Computed values

Cu2MoS4 (P-42m), electrons
functional: r²SCAN with spin–orbit coupling
remark: The undoped crystal's own electrons and holes change the coefficient by 10 μV/K or more up to 10¹⁸ per cm³ at 900 K, and the second set's often at heavier doping and lower temperature too. Those values hang on the gap, and on giving electrons and holes the same relaxation time. r2SCAN usually makes a gap too narrow. HSE06 gives these bands a gap of 1.82 eV
highest power factor over relaxation time (with a coefficient of at least 100 microvolt per K, 300 K): 13 ×10¹⁰ W/(m K² s)

cubic vacancy-ordered double perovskite SnRb$_2$I$_6$, negative charge carriers (e⁻)
functional: HSE06 with spin–orbit coupling
highest power factor over relaxation time (300 K): 2.0 ×10¹⁰ W/(m K² s)
highest power factor over relaxation time (600 K): 5.5 ×10¹⁰ W/(m K² s)
highest power factor over relaxation time (900 K): 9.8 ×10¹⁰ W/(m K² s)

glaserite-type V$_2$LuK$_3$O$_8$, negative charge carriers (e⁻)
functional: r²SCAN with spin–orbit coupling
highest power factor over relaxation time (300 K): 9.4 ×10¹⁰ W/(m K² s)
highest power factor over relaxation time (600 K): 21 ×10¹⁰ W/(m K² s)
highest power factor over relaxation time (900 K): 26 ×10¹⁰ W/(m K² s)

Cd$_2$HgSe$_3$ (#9), negative charge carriers (e⁻)
functional: HSE06 with spin–orbit coupling
highest power factor over relaxation time (300 K): 1.1 ×10¹⁰ W/(m K² s)
highest power factor over relaxation time (600 K): 2.9 ×10¹⁰ W/(m K² s)
highest power factor over relaxation time (900 K): 5.3 ×10¹⁰ W/(m K² s)

Ga$_2$SeS$_2$ (#44), negative charge carriers (e⁻)
functional: r²SCAN with spin–orbit coupling
highest power factor over relaxation time (300 K): 6.3 ×10¹⁰ W/(m K² s)
highest power factor over relaxation time (600 K): 20 ×10¹⁰ W/(m K² s)
highest power factor over relaxation time (900 K): 38 ×10¹⁰ W/(m K² s)

In$_2$ZnSe$_3$S (#1), negative charge carriers (e⁻)
functional: HSE06 with spin–orbit coupling
highest power factor over relaxation time (300 K): 1.6 ×10¹⁰ W/(m K² s)
highest power factor over relaxation time (600 K): 4.5 ×10¹⁰ W/(m K² s)
highest power factor over relaxation time (900 K): 7.9 ×10¹⁰ W/(m K² s)

CuBaSF (#129), negative charge carriers (e⁻)
functional: r²SCAN with spin–orbit coupling
highest power factor over relaxation time (300 K): 3.9 ×10¹⁰ W/(m K² s)
highest power factor over relaxation time (600 K): 10 ×10¹⁰ W/(m K² s)
highest power factor over relaxation time (900 K): 20 ×10¹⁰ W/(m K² s)

NbBiO$_4$ (#2), hole transport
functional: r²SCAN with spin–orbit coupling
highest power factor over relaxation time (300 K): 7.4 ×10¹⁰ W/(m K² s)
highest power factor over relaxation time (600 K): 12 ×10¹⁰ W/(m K² s)
highest power factor over relaxation time (900 K): 13 ×10¹⁰ W/(m K² s)

K2AgVS4 (Fddd), holes
functional: r²SCAN with spin–orbit coupling
highest power factor over relaxation time (300 K): 9.7 ×10¹⁰ W/(m K² s)
highest power factor over relaxation time (600 K): 24 ×10¹⁰ W/(m K² s)
highest power factor over relaxation time (900 K): 37 ×10¹⁰ W/(m K² s)

Sn$_2$BaIF$_5$ (#51), negative charge carriers (e⁻)
functional: HSE06 with spin–orbit coupling
highest power factor over relaxation time (with a coefficient of at least 100 microvolt per K, 300 K): 3.4 ×10¹⁰ W/(m K² s)

U$_2$Na$_2$SiO$_8$F$_2$ (#141), hole transport
functional: r²SCAN with spin–orbit coupling
highest power factor over relaxation time (300 K): 4.9 ×10¹⁰ W/(m K² s)
highest power factor over relaxation time (600 K): 8.6 ×10¹⁰ W/(m K² s)
highest power factor over relaxation time (900 K): 9.9 ×10¹⁰ W/(m K² s)

CuBaTeF (#129), negative charge carriers (e⁻)
functional: r²SCAN with spin–orbit coupling
highest power factor over relaxation time (300 K): 3.5 ×10¹⁰ W/(m K² s)
highest power factor over relaxation time (600 K): 9.4 ×10¹⁰ W/(m K² s)
highest power factor over relaxation time (900 K): 15 ×10¹⁰ W/(m K² s)

Ca$_2$SeS (#129), negative charge carriers (e⁻)
functional: HSE06 with spin–orbit coupling
highest power factor over relaxation time (300 K): 10 ×10¹⁰ W/(m K² s)
highest power factor over relaxation time (600 K): 29 ×10¹⁰ W/(m K² s)
highest power factor over relaxation time (900 K): 52 ×10¹⁰ W/(m K² s)

ScPSe2S2 (P-1), holes
functional: r²SCAN with spin–orbit coupling
highest power factor over relaxation time (300 K): 16 ×10¹⁰ W/(m K² s)
highest power factor over relaxation time (600 K): 32 ×10¹⁰ W/(m K² s)
highest power factor over relaxation time (900 K): 42 ×10¹⁰ W/(m K² s)

ErLiO$_2$ (#14), negative charge carriers (e⁻)
functional: DFT-HSE06
highest power factor over relaxation time (300 K): 2.8 ×10¹⁰ W/(m K² s)
highest power factor over relaxation time (600 K): 7.8 ×10¹⁰ W/(m K² s)
highest power factor over relaxation time (900 K): 14 ×10¹⁰ W/(m K² s)

SnGe$_3$S$_4$ (#6), hole transport
functional: r²SCAN with spin–orbit coupling
remark: The undoped crystal's own electrons and holes change the coefficient by 10 μV/K or more up to 10¹⁸ per cm³ at 900 K, and the second set's often at heavier doping and lower temperature too. Those values hang on the gap, and on giving electrons and holes the same relaxation time. r2SCAN usually makes a gap too narrow. HSE06 gives these bands a gap of 1.45 eV
highest power factor over relaxation time (300 K): 14 ×10¹⁰ W/(m K² s)
highest power factor over relaxation time (600 K): 31 ×10¹⁰ W/(m K² s)
highest power factor over relaxation time (900 K): 45 ×10¹⁰ W/(m K² s)

Y$_2$GeO$_5$ (#15), hole transport
functional: r²SCAN with spin–orbit coupling
highest power factor over relaxation time (300 K): 10 ×10¹⁰ W/(m K² s)
highest power factor over relaxation time (600 K): 10 ×10¹⁰ W/(m K² s)

NbS$_4$ (#15), negative charge carriers (e⁻)
functional: r²SCAN with spin–orbit coupling
remark: The undoped crystal's own electrons and holes change the coefficient by 10 μV/K or more up to 10¹⁸ per cm³ at 900 K, and the second set's often at heavier doping and lower temperature too. Those values hang on the gap, and on giving electrons and holes the same relaxation time. r2SCAN usually makes a gap too narrow
highest power factor over relaxation time (300 K): 13 ×10¹⁰ W/(m K² s)
highest power factor over relaxation time (600 K): 31 ×10¹⁰ W/(m K² s)
highest power factor over relaxation time (900 K): 41 ×10¹⁰ W/(m K² s)

InRh$_2$Nb$_2$Sb (#122), negative charge carriers (e⁻)
functional: r²SCAN with spin–orbit coupling
remark: The undoped crystal's own electrons and holes change the coefficient by 10 μV/K or more up to 10¹⁸ per cm³ at 600 K and up to 10¹⁹ at 900 K, and the second set's often at heavier doping and lower temperature too. Those values hang on the gap, and on giving electrons and holes the same relaxation time. HSE06 gives these bands a gap of 0.82 eV
highest power factor over relaxation time (300 K): 7.7 ×10¹⁰ W/(m K² s)
highest power factor over relaxation time (600 K): 19 ×10¹⁰ W/(m K² s)
highest power factor over relaxation time (900 K): 29 ×10¹⁰ W/(m K² s)

BiLaSrBaO$_6$ (#2), negative charge carriers (e⁻)
functional: HSE06 with spin–orbit coupling
highest power factor over relaxation time (300 K): 7.0 ×10¹⁰ W/(m K² s)
highest power factor over relaxation time (600 K): 22 ×10¹⁰ W/(m K² s)
highest power factor over relaxation time (900 K): 38 ×10¹⁰ W/(m K² s)

HgAgSbSe$_2$ (#11), hole transport
functional: HSE06 with spin–orbit coupling
highest power factor over relaxation time (with a coefficient of at least 100 microvolt per K, 300 K): 3.0 ×10¹⁰ W/(m K² s)
highest power factor over relaxation time (with a coefficient of at least 100 microvolt per K, 600 K): 12 ×10¹⁰ W/(m K² s)

BeHgSe$_2$ (#122), hole transport
functional: r²SCAN with spin–orbit coupling
highest power factor over relaxation time (with a coefficient of at least 100 microvolt per K, 300 K): 7.7 ×10¹⁰ W/(m K² s)

Ba3MgSb2O9 (P63/mmc), electrons
functional: r²SCAN with spin–orbit coupling
highest power factor over relaxation time (300 K): 2.6 ×10¹⁰ W/(m K² s)
highest power factor over relaxation time (600 K): 7.4 ×10¹⁰ W/(m K² s)
highest power factor over relaxation time (900 K): 12 ×10¹⁰ W/(m K² s)

C₄H₅AgN₄S₂ (P-1), n-type carriers
functional: HSE06 with spin–orbit coupling
highest power factor over relaxation time (300 K): 8.7 ×10¹⁰ W/(m K² s)
highest power factor over relaxation time (600 K): 11 ×10¹⁰ W/(m K² s)
highest power factor over relaxation time (900 K): 9.9 ×10¹⁰ W/(m K² s)

BaAgAs (P63/mmc), holes
functional: HSE06 with spin–orbit coupling
highest power factor over relaxation time (300 K): 3.8 ×10¹⁰ W/(m K² s)
highest power factor over relaxation time (600 K): 13 ×10¹⁰ W/(m K² s)
highest power factor over relaxation time (900 K): 23 ×10¹⁰ W/(m K² s)

TaCuRb$_2$S$_4$ (#70), negative charge carriers (e⁻)
functional: r²SCAN with spin–orbit coupling
highest power factor over relaxation time (300 K): 11 ×10¹⁰ W/(m K² s)
highest power factor over relaxation time (600 K): 14 ×10¹⁰ W/(m K² s)
highest power factor over relaxation time (900 K): 15 ×10¹⁰ W/(m K² s)

PtLa$_2$O$_4$ (#64), hole transport
functional: r²SCAN with spin–orbit coupling
remark: The undoped crystal's own electrons and holes change the coefficient by 10 μV/K or more up to 10¹⁸ per cm³ at 600 K and up to 10²⁰ at 900 K, and the second set's often at heavier doping and lower temperature too. Those values, of which some even have their sign reversed, hang on the gap, and on giving electrons and holes the same relaxation time. r2SCAN usually makes a gap too narrow. HSE06 gives these bands a gap of 1.76 eV
highest power factor over relaxation time (300 K): 33 ×10¹⁰ W/(m K² s)
highest power factor over relaxation time (600 K): 52 ×10¹⁰ W/(m K² s)
highest power factor over relaxation time (900 K): 59 ×10¹⁰ W/(m K² s)

SrS (Pm-3m), holes
functional: r²SCAN with spin–orbit coupling
highest power factor over relaxation time (with a coefficient of at least 100 microvolt per K, 600 K): 41 ×10¹⁰ W/(m K² s)

alpha-PbO (#129), hole transport
functional: HSE06 with spin–orbit coupling
highest power factor over relaxation time (300 K): 9.3 ×10¹⁰ W/(m K² s)
highest power factor over relaxation time (600 K): 22 ×10¹⁰ W/(m K² s)
highest power factor over relaxation time (900 K): 35 ×10¹⁰ W/(m K² s)

PtBaF (#166), negative charge carriers (e⁻)
functional: HSE06 with spin–orbit coupling
highest power factor over relaxation time (300 K): 2.5 ×10¹⁰ W/(m K² s)
highest power factor over relaxation time (600 K): 11 ×10¹⁰ W/(m K² s)
highest power factor over relaxation time (900 K): 25 ×10¹⁰ W/(m K² s)

CdMgO$_2$ (#166), hole transport
functional: HSE06 with spin–orbit coupling
highest power factor over relaxation time (300 K): 83 ×10¹⁰ W/(m K² s)
highest power factor over relaxation time (600 K): 140 ×10¹⁰ W/(m K² s)
highest power factor over relaxation time (900 K): 170 ×10¹⁰ W/(m K² s)

BaSr2Ti2O7 (I4/mmm), holes
functional: HSE06 with spin–orbit coupling
highest power factor over relaxation time (300 K): 9.2 ×10¹⁰ W/(m K² s)
highest power factor over relaxation time (600 K): 29 ×10¹⁰ W/(m K² s)
highest power factor over relaxation time (900 K): 41 ×10¹⁰ W/(m K² s)